At the HSE06+D3 level, ordered Al$_{0.5}$In$_{0.5}$OCl (#25) shows a calculated band gap of 4.9 eV.
At the r²SCAN level, ScPtGa$_{4}$ (#63) shows a Sc 3d electron count per atom (filled states) of 1.8, a centre of gravity of the occupied Sc 3d states with respect to the Fermi energy of -2.24 eV, a Pt 5d electron count per atom (filled states) of 8.9, a centre of gravity of the occupied Pt 5d states with respect to the Fermi energy of -4.46 eV, a Ga 4s electron count per atom (filled states) of 1.1 and a centre of gravity of the occupied Ga 4s states with respect to the Fermi energy of -6.83 eV.
According to r2SCAN with spin–orbit coupling, holes in PbS3 (P21/m) (remark: The undoped crystal's own electrons and holes change the coefficient by 10 μV/K or more up to 10¹⁸ per cm³ at 600 K and up to 10¹⁹ at 900 K, and the second set's often at heavier doping and lower temperature too. Those values hang on the gap, and on giving electrons and holes the same relaxation time. r2SCAN usually makes a gap too narrow. HSE06 gives these bands a gap of 0.60 eV) has a largest ratio of power factor to scattering time at 300 K with a thermopower of at least 100 μV/K in magnitude of 3.6 ×10¹⁰ W/(m K² s), a largest ratio of power factor to scattering time at 600 K with a thermopower of at least 100 μV/K in magnitude of 9.2 ×10¹⁰ W/(m K² s) and a largest ratio of power factor to scattering time at 900 K with a thermopower of at least 100 μV/K in magnitude of 21 ×10¹⁰ W/(m K² s).
At the r2SCAN+rVV10 shifted to the HSE06 gap level, C$_{16}$H$_{14}$Br$_{2}$S$_{2}$ (#1) shows a n (λ = 589 nm, E at 15° to a) of 1.71, an index of refraction at 589 nm along a principal axis tilted 49° from b of 2.01 and a refractive index (589 nm, 40° from c) of 2.03.
According to r2SCAN+rVV10, amorphous Sb22Se78 (remark: a learned potential made the glass) has a mass density ρ$_{m}$ of 4.804 g/cm3 and a formation energy of -0.0469 eV/atom.
At the r2SCAN+D4 level, Sb$_{2}$C$_{4}$O$_{5}$F$_{12}$ (#15) shows a lattice energy of 121.4 kJ/mol.
According to r2SCAN+rVV10, wurtzite magnesium selenide (#186) has a phonon cut-off frequency ν$_{max}$ of 347 cm^-1, a maximum longitudinal phonon frequency at the Gamma point of 347 cm^-1, an average phonon frequency ⟨ω⟩ of 192 cm^-1, a Debye temperature from the mean lattice vibrational frequency of 369 K, a width of the largest phonon bandgap of 95 cm^-1 and an E$_{ZPE}$ of 35.8 meV per atom.
At the r2SCAN+U+rVV10 level, K$_{2}$MgMnCl$_{6}$ (#166) shows an electron DOS effective mass of 9.4 m_0, an effective density of states in the conduction band at 300 K of 7.2e+20 cm^-3, an energy offset of the next same-spin conduction band of 0.00 eV, a hole effective mass of 3.1 m_0, a hole DOS mass m$_{dh}$ of 5.0 m_0 and a N$_{v}$ at 300 K of 2.8e+20 cm^-3.